DFT results

Calculations on orthorhombic Ga$_{6}$Mg$_{5}$ [Cmmm, no. 65] with DFT (r2SCAN) yield a bare plasma frequency ω$_{pl}$ of 6.03 eV, an RMS Fermi velocity of 10.6 ×10⁵ m/s, a product of resistivity and mean free path of 15.1 ×10⁻¹⁶ Ω m², a lowest free-carrier plasma energy of 3.16 eV, a maximum plasma frequency of 8.05 eV and a figure of merit ρλ along the optimal transport axis of 9.24 ×10⁻¹⁶ Ω m².

With DFT (r2SCAN), we obtain for orthorhombic Ir$_{2}$NdB$_{2}$ [Fddd, no. 70] a boron electric field gradient (V$_{zz}$) of 1.22 ×10²¹ V/m², a B quadrupolar asymmetry parameter η$_{Q}$ of 0.98, a magnitude of the B quadrupole coupling constant of 1.20 MHz and a highest pure quadrupole resonance frequency of boron of 0.690 MHz.

With r2SCAN, without spin-orbit coupling, over all directions, we obtain for tetragonal AlGaSb$_{2}$ [P$\bar{4}$m2, no. 115] an electron band mass of 0.14 mₑ.

Calculations on hexagonal Sn$_{5}$AlMn$_{6}$Zr [P$\bar{6}$m2, no. 187] with DFT (r2SCAN) yield a volume per atom of 18.1 Å3/atom.

Calculations on orthorhombic Al$_{4}$La$_{2}$O$_{9}$ [Pbam, no. 55] with DFT (r2SCAN) yield an energy above the convex hull of 115 meV atom⁻¹, an atomisation energy per atom of 6.59 eV/atom and a density of 4.84 g/cm3.

With r2SCAN+rVV10, we obtain for monoclinic WTa$_{3}$Se$_{8}$ [Cm, no. 8] an exfoliation energy of 23.4 meV/Å^2, an exfoliation energy E$_{exf}$ of 79 meV atom⁻¹, a Fermi-level DOS of the isolated layer of 0.13 per eV per atom, a valence–conduction band overlap in the monolayer of 0.04 eV and a single-layer work function Φ of 5.48 eV.

Calculations on WB$_{2}$ in contact with N-terminated diamond(111) with r2SCAN with HSE06 band edges (remark: this method failed its lab check) yield an E$_{c}$ − E$_{F}$ at the interface of 2.92 eV and an E$_{F}$ − E$_{v}$ at the interface of 2.38 eV.

Calculations on trigonal ZrHf$_{2}$Li$_{6}$N$_{6}$ [P$\bar{3}$1m, no. 162] with DFT (r2SCAN) yield a nitrogen electric field gradient (V$_{zz}$) of 0.38 ×10²¹ V/m², a N quadrupolar asymmetry parameter η$_{Q}$ of 0.59, a magnitude of the N quadrupole coupling constant of 0.190 MHz and a highest pure quadrupole resonance frequency of nitrogen of 0.171 MHz.

With SCAN+rVV10, we obtain for the (101) surface of Ir4Cu [I4/m] (9.6 Å film) (remark: doubtful: it includes the strain energy of another functional's geometry) a specific surface energy of 3.37 J m-2.

With r2SCAN+rVV10, we obtain for monoclinic Pb$_{2}$Li$_{2}$O$_{3}$ [P2$_{1}$/c, no. 14] a computed minimum vertical gap between the valence and conduction bands of 2.59 eV and a computed E$_{g}$ (with SOC) of 2.25 eV.

Calculations on Y3ScPt12 [P4/mmm] with DFT (r2SCAN) yield an Im ε$_{inter}$ at ħω = 3 eV of 18 and an Im ε$_{inter}$ at ħω = 5 eV of 11.

With DFT (r2SCAN), we obtain for monoclinic VCrS$_{3}$ [P2$_{1}$/m, no. 11] a maximum atomic magnetic moment μ$_{max}$ of 2.69 μ_B, a magnetic polarization J of 0.00 T and an energy of the lowest non-ferromagnetic order relative to the ferromagnetic state of -17 meV per magnetic atom.

Calculations on trigonal IrLaBr [P$\bar{3}$m1, no. 164] with r2SCAN+rVV10 yield a computed band gap of 0.00 eV.

With DFT (r2SCAN), we obtain for cubic Al$_{7}$Ni$_{3}$ [Im$\bar{3}$m, no. 229] (remark: metallic, and in good metals electrons carry most of the heat) a Pugh's ratio B/G of 1.68, a longitudinal wave velocity of 7.32 km s⁻¹, a transverse wave speed c$_{T}$ of 4.21 km s⁻¹, a Debye sound velocity v$_{D}$ of 4.68 km s⁻¹, a characteristic Debye temperature Θ of 573 K and a κ$_{L}$,min of 1.5 W m⁻¹ K⁻¹.

Calculations on orthorhombic Th$_{5}$La$_{4}$Pb$_{4}$O$_{20}$ [Cmcm, no. 63] with DFT (r2SCAN) yield a density of 6.67 g/cm3 and an atomisation energy per atom of 6.69 eV/atom.

With r2SCAN with hybrid band edges, we obtain for a-Zr$_{0.8}$Al$_{0.2}$O$_{1.38}$N$_{0.35}$/Ge (remark: a learned potential made the glass; this method failed its lab check) a conduction band discontinuity (insulator relative to the semiconductor) of 1.88 eV and a valence band discontinuity (hole barrier) of 1.919 eV.